{"formula": "Ba-Sr-Pt-Zn compound BaSrPtZn", "sg": "R3m, no. 160", "case": "temperature: 300", "xc": "self-consistent phonons (a learned potential corrected by r²SCAN+rVV10, on DFT's structure as the potential relaxed it when warm)", "temperature from which it is stable by SCPH in a potential corrected to r2SCAN [K]": 0.0, "anharmonicity σ, without zero-point motion, at 300 K by SCPH in a potential corrected to r2SCAN": 0.25}